| compound | symmetry | functional | result |
|---|---|---|---|
| Hf2Cr3Mn | C2/m | DFT (r2SCAN) | electrons per atom (filled shells, Hf 5d) 3.1; band centre from the Fermi level (filled shells, Hf 5d) -1.83 eV; electrons per atom (filled shells, Cr 3d) 5.1; band centre from the Fermi level (filled shells, Cr 3d) -1.94 eV; electrons per atom (filled shells, Mn 3d) 5.7; band centre from the Fermi level (filled shells, Mn 3d) -2.55 eV |
| tetragonal Pd₂AgZn₅ | I4/mmm, no. 139 | DFT (r2SCAN) | electrons per atom (filled shells, Pd 4d) 9.6; band centre from the Fermi level (filled shells, Pd 4d) -3.31 eV; electrons per atom (filled shells, Ag 4d) 9.9; band centre from the Fermi level (filled shells, Ag 4d) -5.55 eV; electrons per atom (filled shells, Zn 3d) 10; band centre from the Fermi level (filled shells, Zn 3d) -7.71 eV |
| orthorhombic Ba₅IrSb₂ | Pnma, no. 62 | r2SCAN+rVV10 | electrons per atom (filled shells, Sb 5p) 4.9; band centre from the Fermi level (filled shells, Sb 5p) -1.76 eV |
| Sr2Ir3Sb4 | Fmmm | DFT (r2SCAN) | electrons per atom (filled shells, Ir 5d) 8.2; band centre from the Fermi level (filled shells, Ir 5d) -3.13 eV; electrons per atom (filled shells, Sb 5s) 1.7; band centre from the Fermi level (filled shells, Sb 5s) -9.86 eV; electrons per atom (filled shells, Sb 5p) 3.6; band centre from the Fermi level (filled shells, Sb 5p) -3.73 eV |
| orthorhombic barium titanium sulfide | Pnma, no. 62 | DFT (r2SCAN) | electrons per atom (filled shells, Ba 5p) 6.0; band centre from the valence band top (filled shells, Ba 5p) -12.19 eV; electrons per atom (filled shells, Ti 3d) 2.6; electrons per atom (filled shells, S 3p) 4.9; band centre from the valence band top (filled shells, S 3p) -2.39 eV |
| trigonal Pd₂InS₃ | P3̄m1, no. 164 | DFT (r2SCAN) | electrons per atom (filled shells, Pd 4d) 8.8; band centre from the Fermi level (filled shells, Pd 4d) -4.02 eV; electrons per atom (filled shells, In 5s) 1.4; band centre from the Fermi level (filled shells, In 5s) -4.91 eV; electrons per atom (filled shells, In 5p) 1.4; electrons per atom (filled shells, S 3p) 4.5 |
| Ti3Co4As4 | Pm | DFT (r2SCAN) | electrons per atom (filled shells, As 4p) 3.8; band centre from the Fermi level (filled shells, As 4p) -4.52 eV |
| tetragonal Sr₂CuO₂(CO₃) | I4̄2m, no. 121 | r2SCAN+U | electrons per atom (filled shells, Cu 3d) 9.2; band centre from the valence band top (filled shells, Cu 3d) -3.82 eV; electrons per atom (filled shells, C 2p) 1.4; band centre from the valence band top (filled shells, C 2p) -7.37 eV; electrons per atom (filled shells, O 2p) 5.0; band centre from the valence band top (filled shells, O 2p) -3.58 eV |
| orthorhombic manganese metal | Cmcm, no. 63 | DFT (r2SCAN) | electrons per atom (filled shells, Mn 3d) 5.6; band centre from the Fermi level (filled shells, Mn 3d) -3.36 eV |
| orthorhombic MnSn₃ | Cmce, no. 64 | DFT (r2SCAN) | electrons per atom (filled shells, Mn 3d) 5.7; band centre from the Fermi level (filled shells, Mn 3d) -2.86 eV; electrons per atom (filled shells, Sn 5s) 1.5; band centre from the Fermi level (filled shells, Sn 5s) -7.19 eV; electrons per atom (filled shells, Sn 5p) 2.6; band centre from the Fermi level (filled shells, Sn 5p) -3.12 eV |
| orthorhombic yttrium nickelate | Pnma, no. 62 | r2SCAN+U | electrons per atom (filled shells, Y 4d) 1.1; band centre from the Fermi level (filled shells, Y 4d) -3.52 eV; electrons per atom (filled shells, Ni 3d) 8.1; band centre from the Fermi level (filled shells, Ni 3d) -3.77 eV; electrons per atom (filled shells, O 2p) 5.0; band centre from the Fermi level (filled shells, O 2p) -3.02 eV |
| orthorhombic TaPd₂Cu | Pmmn, no. 59 | DFT (r2SCAN) | electrons per atom (filled shells, Ta 5d) 3.9; band centre from the Fermi level (filled shells, Ta 5d) -3.17 eV; electrons per atom (filled shells, Pd 4d) 9.2; band centre from the Fermi level (filled shells, Pd 4d) -4.02 eV; electrons per atom (filled shells, Cu 3d) 9.7; band centre from the Fermi level (filled shells, Cu 3d) -3.33 eV |
| monoclinic Na₂YPuO₄ | P2/m, no. 10 | r2SCAN+U | electrons per atom (filled shells, O 2p) 5.0; band centre from the valence band top (filled shells, O 2p) -4.01 eV |
| tetragonal La₂Rh₃AuGe₄ | P4̄m2, no. 115 | DFT (r2SCAN) | electrons per atom (filled shells, Au 5d) 9.5; band centre from the Fermi level (filled shells, Au 5d) -5.37 eV; electrons per atom (filled shells, Ge 4s) 1.4; band centre from the Fermi level (filled shells, Ge 4s) -8.98 eV; electrons per atom (filled shells, Ge 4p) 2.8; band centre from the Fermi level (filled shells, Ge 4p) -3.28 eV |
| tetragonal Ti₅Ge₂Sb | I4/mcm, no. 140 | DFT (r2SCAN) | electrons per atom (filled shells, Ti 3d) 3.0; band centre from the Fermi level (filled shells, Ti 3d) -1.33 eV; electrons per atom (filled shells, Ge 4s) 1.4; band centre from the Fermi level (filled shells, Ge 4s) -9.06 eV; electrons per atom (filled shells, Ge 4p) 3.2; band centre from the Fermi level (filled shells, Ge 4p) -3.09 eV |
| rhombohedral NiPt₂In₄ | R3̄m, no. 166 | DFT (r2SCAN) | electrons per atom (filled shells, Ni 3d) 8.9; band centre from the Fermi level (filled shells, Ni 3d) -1.37 eV; electrons per atom (filled shells, Pt 5d) 9.0; band centre from the Fermi level (filled shells, Pt 5d) -3.40 eV; electrons per atom (filled shells, In 5s) 1.2; band centre from the Fermi level (filled shells, In 5s) -5.60 eV |